Calculated properties

Within SevenNet-l3i5+D3(BJ) (machine-learned potential), Sc₂O₃ (R3m) is found to have a unit cell volume (hexagonal axes) of 184.3 Å³, a number of atoms in the cell of 15 and a volume per atom of 12.29 Å³.

Ga₈GeAs₆Te (F4̄3m) was studied in r²SCAN, where its unit cell volume (Z = 4) equals 1514 Å³ and its volume per atom equals 23.65 Å³.

HfNi₃Zn₂ (P3̄m1) was studied in r²SCAN, where its unit cell volume (12 atoms) equals 155.3 Å³.

ScIn₂GaO₆ (R3) was studied in MACE-MPA-0+D3(BJ) (machine-learned potential), where its unit cell volume (hexagonal axes) equals 355.6 Å³ and its number of formula units Z equals 3.